First-principles data

AMSET without the carriers' screening of phonons (r2SCAN's bands fitted to HSE06's, with spin-orbit coupling) gives ScSbTe3 [R3m] (temperature: 300, bands: hse06, carriers: holes, doping: 19) a polar optical phonon (POP) fraction of intrinsic hole scattering at room temperature of 89 %, a Fröhlich scattering rate for holes in the pristine material at room temperature of 63.9 per ps and an AMSET thermopower at room temperature for 10¹⁹ cm⁻³ hole doping of 204 μV K⁻¹.